Calculations on C11H17CdCl2N3 (space group #2) with r2SCAN+rVV10 yield a principal component of the electric field gradient at the cadmium site of 6.37 ×10²¹ V/m² and a η_Q(Cd) of 0.58.
Calculations on AsCu2S8Sb (space group #5) with r2SCAN+D3(BJ) yield a lowest ω_opt(Γ) (< 0 if imaginary) of 53.28 cm^-1.
Calculations on NbWGa intermetallic (space group #107) with r2SCAN+rVV10 (remark: doubtful: it includes the strain energy of another functional's geometry) yield a formation enthalpy of -0.10 eV per atom.
With G0W0 with spin-orbit coupling, we obtain for B3LuO6 (space group #72) a theoretical energy band gap of 7.98 eV.
With r2SCAN, we obtain for TiMoAs4 (space group Cm) a mean net atomic charge of Ti from Bader analysis of 1.44 e, a mean net atomic charge of Mo from Bader analysis of 0.79 e and a mean net atomic charge of As from Bader analysis of -0.56 e.
With r2SCAN+rVV10, we obtain for Ba2CdBr6 (barium cadmium bromide) (space group #14) (300 K) a phononic part of the thermal conductivity of 0.64 W m-1 K-1, a lattice thermal conductivity κ_pure of isotopically pure material of 0.65 W m-1 K-1, a polycrystalline lattice thermal conductivity (100 nm grain size) of 0.54 W m-1 K-1, a lattice thermal diffusivity α_L of 0.52 mm²/s, a C_V/V of 1.24 MJ/(m³ K) and an anharmonic phonon linewidth as a percentage of phonon frequency (weighted by heat capacity) of 4.9.
Calculations on the ThN(100)/AlAs(100) interface with r2SCAN+rVV10 with HSE06 band edges (remark: this method failed a lab check: a barrier's change between two metals on one substrate) yield a Φ_Bn of 0.79 eV and a Φ_Bp of 1.19 eV.
Calculations on a-Al0.52Si0.35Hf0.13O0.7N0.7 with r2SCAN+rVV10 (remark: a learned potential made the glass) yield a mass density of 4.18 g cm⁻³.